Simulation summary

[r2SCAN+U] CaNiO₆SrW in Pc: Néel transition temperature = 24 K, MFA critical temperature T_c = 38 K, Curie–Weiss θ = -40 K, magnon band width = 10 meV, max. magnon speed = 6.9 km s⁻¹
[r2SCAN meta-GGA] Zr2Be2Tl in Cmmm: EFG V_zz (Zr) = 0.94 ×10²¹ V/m², Zr quadrupolar asymmetry parameter η_Q = 0.28, magnitude of e²qQ/h at the Zr site = 3.98 MHz, highest Zr NQR frequency = 1.18 MHz, EFG V_zz (Be) = 0.27 ×10²¹ V/m², Be quadrupolar asymmetry parameter η_Q = 0.04